First-principles data

| Crystal | Space group | Theory | Result | experiment |
|---|---|---|---|---|
| NaO2Ta | R3m | DFT-r2SCAN | electronic permittivity 6.90; lowest optical vibration at Γ 166 cm⁻¹; highest vibration at Γ, with the longitudinal shift 682 cm⁻¹ | - |
| CaF6Hf | Fm-3m | DFT-r2SCAN | electronic permittivity 1.88; lowest optical vibration 17 cm⁻¹; highest vibration at Γ, with the longitudinal shift 641 cm⁻¹; largest principal refractive index 1.37; largest principal Born charge of Hf 4.43 e | - |
| RbVB2O6 | P21/c | DFT-r2SCAN | electronic permittivity 2.49; lowest optical vibration at Γ 10 cm⁻¹; highest vibration at Γ, with the longitudinal shift 1516 cm⁻¹ | - |
| Na5Zr2F13 | C2/m | DFT-r2SCAN | electronic permittivity 2.05; lowest optical vibration 49 cm⁻¹; highest vibration at Γ, with the longitudinal shift 599 cm⁻¹; polar coupling factor 1/ε∞ − 1/ε0 0.337 | - |
| BrClPb | P4/nmm | DFT-r2SCAN | electronic permittivity 5.47 | - |
| CuPPtS2 | Cmc21 | DFT-r2SCAN | electronic permittivity 17.61; lowest optical vibration 87 cm⁻¹; highest vibration at Γ, with the longitudinal shift 489 cm⁻¹; largest principal refractive index 4.28; mean Born charge of Pt -1.54 e | - |
| LiPt2S3 | P63mc | DFT-r2SCAN | electronic permittivity 10.50 | - |
| FHMg | C2/m | DFT-HSE06 | electronic permittivity 2.02; lowest optical vibration at Γ 64 cm⁻¹; highest vibration at Γ, with the longitudinal shift 1249 cm⁻¹ | - |
| O2-CoLiO2 | - | r²SCAN+U | electronic permittivity 5.29; lowest optical vibration 65 cm⁻¹; highest vibration at Γ, with the longitudinal shift 715 cm⁻¹; frequency of Li in step with its own copies 370 cm⁻¹ | - |
| PbO | Pnma | DFT-r2SCAN | electronic permittivity 6.66 | - |
| BaO6PbSi2 | Fm-3m | DFT-HSE06 | electronic permittivity 4.69; lowest optical vibration at Γ -125 cm⁻¹; highest vibration at Γ, with the longitudinal shift 737 cm⁻¹ | - |
| zinc-blende GaP | - | DFT-r2SCAN | electronic permittivity 9.36; lowest optical vibration at Γ 360 cm⁻¹; highest vibration at Γ, with the longitudinal shift 397 cm⁻¹ | electronic permittivity 9.1 (300 K) |
| KNaTe | P63/mmc | DFT-r2SCAN | electronic permittivity 4.17 | - |
| BLi2N2Na | I4/mmm | DFT-PBEsol | electronic permittivity 3.47; lowest optical vibration at Γ 13 cm⁻¹; highest vibration at Γ, with the longitudinal shift 1803 cm⁻¹ | - |
| RbTaOCl4 | P2/c | DFT-r2SCAN | electronic permittivity 3.37 | - |
| ClIZn | P31 | DFT-r2SCAN | electronic permittivity 3.59 | - |
| BiF5 | I4/m | DFT-r2SCAN | electronic permittivity 2.61 | - |
| MgS2Zr | P63/mmc | DFT-r2SCAN | electronic permittivity 12.82; lowest optical vibration at Γ 84 cm⁻¹; highest vibration at Γ, with the longitudinal shift 421 cm⁻¹ | - |
| GeO7ThW | R3m | DFT-r2SCAN | electronic permittivity 2.53; lowest optical vibration 30 cm⁻¹; highest vibration at Γ, with the longitudinal shift 1030 cm⁻¹; width of negative permittivity between 770 and 1250 cm⁻¹ 95 cm⁻¹ | - |
| rock-salt AgBr | Fm-3m | DFT-r2SCAN | electronic permittivity 5.23; lowest optical vibration 83 cm⁻¹; highest vibration at Γ, with the longitudinal shift 127 cm⁻¹; frequency of Ag in step with its own copies 65 cm⁻¹ | electronic permittivity 4.62 (298 K) |
| B2O3 | R3 | DFT-r2SCAN | electronic permittivity 2.17; lowest optical vibration at Γ 114 cm⁻¹; highest vibration at Γ, with the longitudinal shift 1561 cm⁻¹; mean frequency of the polar vibrations 535 cm⁻¹ | - |
| LiNbO3-type O3TiZn | - | DFT-r2SCAN | electronic permittivity 5.53; lowest optical vibration at Γ 126 cm⁻¹; highest vibration at Γ, with the longitudinal shift 790 cm⁻¹ | - |
| CsMoNbO6 | Cc | DFT-r2SCAN | electronic permittivity 4.62; lowest optical vibration at Γ 40 cm⁻¹; highest vibration at Γ, with the longitudinal shift 948 cm⁻¹; mean frequency of the polar vibrations 96 cm⁻¹ | - |
| NaPSn | P63mc | DFT-r2SCAN | electronic permittivity 9.00 | - |